compound & functional & remark & result \\
\hline
F-43m GaP(110) on F-43m GaAs(110) & r2SCAN+rVV10 & - & work of separation 1.87 J/m²; shortest distance across 2.37 Å; interface dipole 0.0866 eV \\
I4/mmm Bi2O2Se(101) on R-3m YOF(0001) & r2SCAN+rVV10 & - & work of separation 0.265 J/m²; shortest distance across 2.78 Å; interface dipole 0.132 eV \\
hexagonal MoTe2(0001) grown on trigonal Ge2As2Te5(0001) & r2SCAN+rVV10 & - & work of separation 0.283 J/m²; shortest distance across 3.80 Å; interface dipole -0.0236 eV \\
rhombohedral MgAl2Se4(0001) grown on tetragonal MnF2(100) & r2SCAN+rVV10 & - & work of separation 0.25 J/m²; shortest distance across 3.01 Å; interface dipole -0.38 eV \\
TiSi2(111) (Fddd) grown on cubic MgO(100) & r2SCAN+rVV10 & this method failed a lab check: work of separation & work of separation 0.556 J/m² \\
cubic AlP(110) grown on rhombohedral RbTmO2(10-14), fit 2 & r2SCAN+rVV10 & - & work of separation 0.945 J/m²; shortest distance across 1.78 Å; interface dipole 3.16 eV \\
Im-3m Li(100) on P63/mmc V2GaC(0001) & r2SCAN+rVV10 & - & work of separation 2.16 J/m²; shortest distance across 2.54 Å; contact potential -1.30 eV \\
P-6m2 MoC(11-20) on P-6m2 WC(11-20), fit 3 & r2SCAN+rVV10 & - & work of separation 8.36 J/m²; shortest distance across 2.19 Å; contact potential -0.489 eV \\
orthorhombic Cu2SnTe3(010) grown on cubic InAs(110) & r2SCAN+rVV10 & this method failed a lab check: work of separation & work of separation 1.03 J/m² \\
cubic LaTe(100) grown on rhombohedral MgCN2(01-12) & r2SCAN+rVV10 & this method failed a lab check: work of separation & work of separation 0.496 J/m² \\
orthorhombic GaO2H(100) grown on cubic MgS(100) & r2SCAN+rVV10 & - & work of separation 0.47 J/m²; shortest distance across 1.94 Å; interface dipole 0.38 eV \\
tetragonal Ta2B(001) grown on orthorhombic Sr3Sn2O7(100) & r2SCAN+rVV10 & this method failed a lab check: work of separation & work of separation 1.27 J/m² \\
orthorhombic CsO(010) grown on rhombohedral Sb2Te3(0001) & r2SCAN+rVV10 & - & work of separation 0.39 J/m²; shortest distance across 3.53 Å; interface dipole -1.71 eV \\
orthorhombic Ru2Si(010) grown on cubic Cu(110), fit 4 & r2SCAN+rVV10 & - & work of separation 3.48 J/m²; shortest distance across 2.24 Å; contact potential 0.316 eV \\
hexagonal Ti(10-11) grown on cubic Ir(110) & r2SCAN+rVV10 & - & work of separation 6.78 J/m²; shortest distance across 2.38 Å; contact potential -1.03 eV \\
cubic HfW2(110) grown on orthorhombic ScGe(001) & r2SCAN+rVV10 & - & work of separation 3.85 J/m²; shortest distance across 2.46 Å; contact potential -0.04 eV \\